Simulation summary

C8H14CdCl2N6O2 in P-1 was studied in r2SCAN+SOC, where its valence-band spin splitting equals 0.00 meV, its valence-band linear Rashba/Dresselhaus spin-splitting coefficient equals 0.00 eV Å, its conduction band spin-splitting energy equals 0.00 meV and its spin-splitting strength α in the conduction band equals 0.00 eV Å.